First-principles data

GaAsSSe3 (P1) | optB88-vdW (remark: without LO-TO splitting) | highest Γ-point phonon frequency: 347 1/cm
tetragonal AuCu₂SbS₄ (I-42m) | HSEsol (remark: without LO-TO splitting) | highest Γ-point phonon frequency: 365 1/cm